Formula  Space group  Method  Remark  Result
monoclinic Sn₂Ge₅Te₇  C2/m  WC  -  volume of the unit cell 787.1 Å³; number of formula units Z 2
orthorhombic InSn₂Bi  Pmmn  r2SCAN+rVV10  -  volume of the unit cell 225.1 Å³; number of atoms in the cell 8
Cu2In  C2/m  MACE-MPA-0 (machine-learned potential)  -  unit cell volume 187.9 Å³; number of atoms in the cell 12
orthorhombic Hf₃ZrO₈  Amm2  PET-OMAD-S (machine-learned potential)  -  unit cell volume (24 atoms) 262.1 Å³
monoclinic CsH₂PO₄  P2₁/m  PBE  -  cell volume (Z = 2) 247.5 Å³; volume per atom 15.47 Å³
monoclinic FeAg₂CuO₄  P2/m  PBEsol  doubtful  volume of the conventional unit cell (Z = 1) 91.71 Å³; volume per atom 11.46 Å³
tetragonal ScAu₂  I4/mmm  r2SCAN+rVV10  -  unit cell volume 108.3 Å³; number of atoms in the cell 6
trigonal Zr₃SSe₂Te₃  P3m1  r2SCAN+rVV10  -  unit cell volume (9 atoms) 250.4 Å³; volume per atom 27.82 Å³